Simulation summary

| Formula | Symmetry | System | Functional | Result |
|---|---|---|---|---|
| WMo3 | P2/m | +0.75% uniaxial strain along [001] | r2SCAN | maximum distance from Mo to its first-shell neighbors 2.758 Å; strain averaged over the two transverse directions -0.215 % |
| MoPt2 | Immm | +0.8% biaxial strain in the (100) plane | r2SCAN | maximum distance from Mo to its first-shell neighbors 2.820 Å; out-of-plane strain ε⊥ for the (100) orientation -0.569 % |